Simulation summary

Sm3Ru2Ge4 (C2/m); r2SCAN meta-GGA (remark: metallic, and in good metals electrons carry most of the heat); electronic heat conductivity λe at 300 K by the Wiedemann–Franz–Lorenz law 11 W/m-K; Pugh's ratio B/G 1.98; speed of longitudinal sound waves 4.55 km s⁻¹; transverse sound velocity 2.50 km s⁻¹; average sound velocity 2.79 km s⁻¹; Debye characteristic temperature 303 K; minimum phonon thermal conductivity 0.71 W/m-K
Zr2Al3 (P4/m); r2SCAN meta-GGA (remark: metallic, and in good metals electrons carry most of the heat); electronic heat conductivity λe at 300 K by the Wiedemann–Franz–Lorenz law 22 W/m-K; Pugh's ratio B/G 1.40; speed of longitudinal sound waves 6.65 km s⁻¹; transverse sound velocity 4.02 km s⁻¹; average sound velocity 4.44 km s⁻¹; Debye characteristic temperature 500 K; minimum phonon thermal conductivity 1.2 W/m-K
MgRh2In (P4/mmm); r2SCAN meta-GGA (remark: metallic, and in good metals electrons carry most of the heat); electronic heat conductivity λe at 300 K by the Wiedemann–Franz–Lorenz law 180 W/m-K; Pugh's ratio B/G 1.94; speed of longitudinal sound waves 5.32 km s⁻¹; transverse sound velocity 2.94 km s⁻¹; average sound velocity 3.28 km s⁻¹; Debye characteristic temperature 391 K; minimum phonon thermal conductivity 1.0 W/m-K
ZrTi2Ru3 (P4/mmm); r2SCAN meta-GGA (remark: metallic, and in good metals electrons carry most of the heat); electronic heat conductivity λe at 300 K by the Wiedemann–Franz–Lorenz law 100 W/m-K; Pugh's ratio B/G 2.12; speed of longitudinal sound waves 6.30 km s⁻¹; transverse sound velocity 3.39 km s⁻¹; average sound velocity 3.79 km s⁻¹; Debye characteristic temperature 453 K; minimum phonon thermal conductivity 1.2 W/m-K
ScHfZnIn (P4mm); r2SCAN meta-GGA (remark: metallic, and in good metals electrons carry most of the heat); electronic heat conductivity λe at 300 K by the Wiedemann–Franz–Lorenz law 14 W/m-K; Pugh's ratio B/G 2.20; speed of longitudinal sound waves 4.22 km s⁻¹; transverse sound velocity 2.25 km s⁻¹; average sound velocity 2.51 km s⁻¹; Debye characteristic temperature 276 K; minimum phonon thermal conductivity 0.66 W/m-K
Ir3ZnGa2 (P4/mmm); r2SCAN meta-GGA (remark: metallic, and in good metals electrons carry most of the heat); PBEsol Wiedemann-Franz electronic thermal conductivity κel at 300 K 180 W/m-K; Pugh's ratio B/G 2.35; speed of longitudinal sound waves 4.92 km s⁻¹; transverse sound velocity 2.57 km s⁻¹; average sound velocity 2.87 km s⁻¹; Debye characteristic temperature 357 K; minimum phonon thermal conductivity 0.98 W/m-K